monoclinic zirconium triselenide (P21/m) by r2SCAN+D3(BJ) → unit-cell volume (Z = 2) 191.6 Å³, volume per atom 23.95 Å³
rhombohedral Al3V3N8 (R-3m) by PET-OMAD-S (machine-learned potential) → unit-cell volume (hexagonal axes, 42 atoms) 402.0 Å³
cubic ScPb2TaO6 (Fm-3m) by r2SCAN meta-GGA → unit-cell volume 537.7 Å³, number of formula units Z 4, volume per atom 13.44 Å³
hexagonal osmium (P63/mmc) by r2SCAN meta-GGA → unit-cell volume 28.02 Å³, number of atoms in the cell 2